Calculated properties

compound & space group & case & method & remark & result \\
\hline
Na₃Ca₂UO₆ & C2/m & - & r2SCAN+U & - & net magnetic moment μ 0.08 μB per atom \\
tetragonal scheelite BiVO₄ & - & - & hybrid DFT (HSE06) & - & theoretical lowest direct bandgap 3.475 eV; reciprocal of the direction-averaged inverse hole effective mass 1.101 m_0 \\
Gd₂(CN₂)₃ & R3̄c & - & DFT (r2SCAN) & - & avg. Bader vol. (Gd) 16.0 Å3; avg. Bader vol. (C) 7.1 Å3; avg. Bader vol. (N) 19.9 Å3 \\
Mg6HfS8 & Fm-3m & - & hybrid DFT (HSE06) & - & net magnetic moment μ 0.00 μB per atom \\
monoclinic CaC₂-III & - & - & DFT (r2SCAN) & - & EFG V_zz (Ca) 1.48 ×10²¹ V/m²; Ca quadrupolar asymmetry parameter η_Q 0.91; magnitude of C_Q(Ca) 1.46 MHz; maximum calcium nuclear quadrupole resonance (NQR) frequency 0.285 MHz \\
V₅Al & Cmmm & - & rMS-RPBEl & - & cell volume per atom 13.7 Å^3/atom \\
TiNb2Pt & P42/mmc & - & PET-OMat-S (machine-learned potential) & - & Voigt–Reuss–Hill shear modulus 78.49 GPa; modulus of elasticity (Hill average) 205.7 GPa; C11 324.8 GPa; C12 119.6 GPa; C13 104.5 GPa; C33 323.2 GPa \\
Ce2O2BrCl & P4mm & - & r2SCAN+U & - & nearest-neighbour Ce–O distance 2.36 Å; nearest-neighbour Ce–Cl distance 3.18 Å; nearest-neighbour Ce–Br distance 3.27 Å \\
AgCrTiS4 & P2/m & - & DFT (r2SCAN) & - & single-crystal elastic constant C44 6.6 GPa; single-crystal elastic constant C55 15.9 GPa; single-crystal elastic constant C66 46.2 GPa; single-crystal elastic constant C15 -0.7 GPa; single-crystal elastic constant C25 3.7 GPa; single-crystal elastic constant C35 6.3 GPa \\
La₈Ag₂Zn & C2/m & - & DFT (r2SCAN) & - & absorption cross section per unit volume of a small sphere in water from 400 to 700 nm 19 μm²/μm³; absorption cross section per unit volume of a small sphere in water from 700 to 1350 nm 3.9 μm²/μm³ \\
cubic ZnTe & - & Te diffusion via vacancies, ion charge: -2, path: the easiest & r2SCAN+rVV10 on a learned potential's paths & - & activation energy for migration 1.85 eV \\
CsRbTiSe₂S & C2/m & - & r2SCAN+rVV10 shifted to the HSE06 gap & - & refractive index n along [010] at λ = 589 nm 2.16; 589 nm refractive index along an indicatrix axis inclined at 9° to a 2.27; refractive index (589 nm, nearly ⊥ ab plane) 2.40 \\
BaSr₂GaO₄F & I4/mcm & - & DFT (r2SCAN) & - & formation energy relative to the convex hull 0.0 meV/atom; cohesive energy 5.35 eV atom⁻¹; mass density 5.67 g/cm³ \\
AlN & F-43m & holes & HSE06 + SOC & - & peak τ-scaled power factor σS²/τ at 300 K 47 ×10¹⁰ W/(m K² s); peak τ-scaled power factor σS²/τ at 600 K 98 ×10¹⁰ W/(m K² s); peak τ-scaled power factor σS²/τ at 900 K 140 ×10¹⁰ W/(m K² s) \\
GaAs/GaP₀.₁₂₅As₀.₈₇₅ heterojunction, (001) orientation, at the in-plane lattice constant of GaAs & - & - & HSE06 + SOC & - & band offset CBM(GaAs₀.₈₇₅P₀.₁₂₅) − CBM(GaAs) 0.063 eV; band offset VBM(GaAs) − VBM(GaAs₀.₈₇₅P₀.₁₂₅) 0.034 eV; theoretical E_g(GaAs) 1.304 eV; theoretical E_g(GaP0.125As0.875) 1.401 eV \\
FeAsP & P2/m & - & r2SCAN + SOC & - & valence-band spin-splitting energy 0.00 meV; spin-splitting coefficient α_VB 0.00 eV Å; spin-splitting energy ΔE (CB) 0.00 meV; conduction-band spin-splitting constant α 0.00 eV Å \\
Ba₄Sr₂La₂Co₄O₁₅ & Cc & - & hybrid DFT (HSE06) & - & theoretical E_gap 3.09 eV \\
CrP3O9 & P-6c2 & - & r2SCAN+U & - & formation energy relative to the convex hull 19 meV/atom; mass density 2.72 g/cm³ \\
MoFeNi & C2/m & - & DFT (r2SCAN) & - & μ_0M 0.66 T; spin polarization ratio at the Fermi level -25 % \\
AuPSe₄ & P1̄ & - & r2SCAN+rVV10+SOC & - & conduction-band effective mass 0.64 m_0 \\
CrNi₆Sn & P4/mmm & - & DFT (r2SCAN) & - & cell volume per atom 11.7 Å^3/atom \\
ScNi₄Ga₂Al & R3̄m & - & DFT (r2SCAN) & - & per-atom electron population of the occupied Ga(4p) states 2.6; Ga 4p-band center vs. E_F (occupied states) -3.87 eV; per-atom electron population of the occupied Al(3p) states 2.3; Al 3p-band center vs. E_F (occupied states) -4.70 eV \\
simple hexagonal graphite (C) & - & neutral vacancy, 72-atom cell & HSE12s & doubtful & total magnetic moment per cell 0.500 μ_B; largest on-site spin moment 0.036 μ_B \\
La₄Pt₉Al₂₄ & P1̄ & - & DFT (r2SCAN) & - & formation enthalpy -0.97 eV atom⁻¹ \\
K₃RuO₅ & P3₁21 & - & hybrid DFT (HSE06) & - & highest Ru on-site moment magnitude within atom-centered spheres 0.45 μ_B; highest O on-site moment magnitude within atom-centered spheres 0.10 μ_B \\
Y₅AlSi₅ & Cmcm & - & DFT (r2SCAN) & - & plasma frequency 2.59 eV; r.m.s. Fermi speed 3.37 ×10⁵ m/s; resistivity–mean free path product (ρλ) 26.6 ×10⁻¹⁶ Ω m²; minimum plasma frequency 2.20 eV; Drude plasma energy (maximum over directions) 3.12 eV; best-axis ρλ 18.2 ×10⁻¹⁶ Ω m² \\
Tl₃Cr₂HfS₆ & C2/m & - & DFT (r2SCAN) & - & theoretical E_gap 0.00 eV \\
LaY₅Sb₃As₃ & Cm & - & PET-OMAD-S (machine-learned potential) & - & transverse sound velocity v_t of the polycrystalline aggregate 2.461 km s⁻¹; Debye temperature (elastic) 271.5 K \\
CuGa₂AsSe₂ & I4̄m2 & vanadium dopant on a Cu site, in the growth that favours it most & r2SCAN with HSE06 band edges & further charges may be stable & formation energy in the +2 charge state with the Fermi level at the valence band maximum 0.49 eV; formation energy in the +1 charge state with the Fermi level at the valence band maximum 0.68 eV \\
Ga4As3Sb & R3m & - & GFN1-xTB (tight binding) & - & lowest ω_opt(Γ) (< 0 if imaginary) 26.94 cm⁻¹ \\
KBrF₆ & R3̄m & - & r2SCAN shifted to the HSE06 gap & - & absorption threshold for vertical transitions at α = 1 μm⁻¹ 5.04 eV; theoretical energy difference ΔE (absorption onset minus band gap) 0.03 eV; absorption threshold for vertical transitions at α = 10 μm⁻¹ 5.05 eV; absorption coefficient at 589 nm from direct transitions 0.00 per μm; ideal solar cell efficiency for a 0.5 μm thick absorber with direct absorption only 0.0 % \\
La₂Zr₂O₇ & Cmc2₁ & - & DFT (r2SCAN) & - & refractive index for polarisation parallel to the a-axis 2.131; refractive index for light polarized along the b axis 2.084; n_c 2.087 \\